First-principles data

Within hybrid DFT (HSE06), AgCu2AsSe4 (I-42m) (remark: doubtful) is found to have a calculated band gap of 0.59 eV.